Simulation summary

With r²SCAN+rVV10, we obtain for the nickel indium zirconium telluride NiInZrTe₃ (P2₁/m, monoclinic) an unscreened Drude plasma energy of 2.02 eV, a minimum unscreened ħω_p over polarizations of 1.30 eV, an energy of the lowest plasmon mode of 15.71 eV, a solar absorptance αs (opaque) of 56 %, a luminous transmittance of a 10 nm thick film of 31 % and a width of the hyperbolic region of 0.00 eV.
With r2SCAN, we obtain for the zirconium tantalum antimonide Zr₅TaSb₂ (I4/mcm, tetragonal) an unscreened Drude plasma energy of 2.94 eV, a minimum unscreened ħω_p over polarizations of 1.92 eV, an energy of the lowest plasmon mode of 17.54 eV, a solar absorptance αs (opaque) of 43 %, a luminous transmittance of a 10 nm thick film of 23 % and a width of the hyperbolic region of 0.00 eV.
Calculations on intermetallic Nb₃MoGa (Imma, orthorhombic) with r2SCAN yield an unscreened Drude plasma energy of 2.80 eV, a minimum unscreened ħω_p over polarizations of 2.45 eV, an energy of the lowest plasmon mode of 10.54 eV, a plasmonic quality factor −ε1/ε2 at 633 nm of 0.03, a solar absorptance αs (opaque) of 36 % and a luminous transmittance of a 10 nm thick film of 12 %.
With r2SCAN, we obtain for the nickel copper silicide Ni₃CuSi₆ (R-3m, rhombohedral) an unscreened Drude plasma energy of 5.60 eV, a minimum unscreened ħω_p over polarizations of 3.13 eV, an energy of the lowest plasmon mode of 19.54 eV, a solar absorptance αs (opaque) of 44 %, a luminous transmittance of a 10 nm thick film of 25 % and a width of the hyperbolic region of 0.00 eV.
Calculations on intermetallic SrMg₄ (I4/m, tetragonal) with r2SCAN yield an unscreened Drude plasma energy of 4.83 eV, a minimum unscreened ħω_p over polarizations of 4.61 eV, an energy of the lowest plasmon mode of 9.89 eV, a plasmonic quality factor −ε1/ε2 at 633 nm of 1.7, a solar absorptance αs (opaque) of 22 % and a luminous transmittance of a 10 nm thick film of 31 %.
With r2SCAN, we obtain for intermetallic Sc₃Pt₂AuIn₃ (P-62m, hexagonal) an unscreened Drude plasma energy of 3.72 eV, a minimum unscreened ħω_p over polarizations of 2.29 eV, an energy of the lowest plasmon mode of 11.72 eV, a plasmonic quality factor −ε1/ε2 at 633 nm of 0.01, a solar absorptance αs (opaque) of 44 % and a luminous transmittance of a 10 nm thick film of 21 %.
Calculations on ErCo2B2 (I4/mmm) with r2SCAN yield an unscreened Drude plasma energy of 4.57 eV, a minimum unscreened ħω_p over polarizations of 4.10 eV, an energy of the lowest plasmon mode of 14.85 eV, a solar absorptance αs (opaque) of 47 %, a luminous transmittance of a 10 nm thick film of 31 % and a width of the hyperbolic region of 0.00 eV.
Calculations on Sr3Ni6Sb4As2 (Immm) with r2SCAN yield an unscreened Drude plasma energy of 3.82 eV, a minimum unscreened ħω_p over polarizations of 2.66 eV, an energy of the lowest plasmon mode of 2.47 eV, a width of the transparent region above the plasmon frequency of 0.00 eV, a plasmonic quality factor −ε1/ε2 at 633 nm of 0.29 and a solar absorptance αs (opaque) of 47 %.